| formula | symmetry | theory | minimum direct energy gap less the fundamental gap with the dielectric-dependent hybrid DD-r²SCANH [eV] |
|---|---|---|---|
| tristrontium magnesium disilicate (Sr₃MgSi₂O₈) | C2/c | DD-r2SCANH with spin-orbit coupling | 0.00 |